Computed values

According to DFT (r2SCAN), IrPt$_{2}$ in P$\bar{3}$m1 has a volume of the unit cell of 44.93 Å³, a number of formula units Z of 1 and a volume per atom of 14.98 Å³.

At the r²SCAN+U level, AlW$_{3}$O$_{8}$ in P$\bar{1}$ shows a volume of the unit cell (Z = 2) of 256.3 Å³ and a volume per atom of 10.68 Å³.

At the DFT (PBEsol) level, Ba5OSe4 in I4/mmm shows a volume of the unit cell (Z = 2) of 662.3 Å³.

At the DFT (PBE) level, MnFeCo$_{3}$Pd$_{3}$ in P4mm shows a volume of the unit cell of 106.1 Å³, a number of formula units Z of 1 and a volume per atom of 13.26 Å³.

According to PBE+U, cubic perovskite strontium ferrate(IV) in Pm$\bar{3}$m has a volume of the unit cell of 60.19 Å³ and a number of formula units Z of 1.

At the DFT (PBEsol) level, In4N3P in P-43m shows a volume of the unit cell (Z = 1) of 141.4 Å³.

According to PET-OMat-S (machine-learned potential), InGa4N4Sb in Imm2 has a volume of the unit cell of 303.2 Å³ and a number of formula units Z of 2.

According to DFT (r2SCAN), Sr$_{2}$SbF in P2$_{1}$/c has a volume of the unit cell of 474.7 Å³, a number of atoms in the cell of 16 and a volume per atom of 29.67 Å³.

At the rigid-ion Morse (force field) level, SrCu$_{2}$O$_{2}$ in I4$_{1}$/amd (remark: doubtful: it relaxed to a cell whose proportions differ from the given one's by over 8%) shows a volume of the unit cell of 273.4 Å³, a number of formula units Z of 4 and a volume per atom of 13.67 Å³.

According to DFT (r2SCAN), ZrNiRhIr in Pmmm has a volume of the unit cell of 58.44 Å³ and a number of formula units Z of 1.

According to DFT (r2SCAN), ZrFeSi in Pnma has a volume of the unit cell (Z = 4) of 184.9 Å³ and a volume per atom of 15.41 Å³.

According to DFT (PBEsol), Ca$_{2}$RuGaN in P4/mmm has a volume of the unit cell (Z = 1) of 90.68 Å³.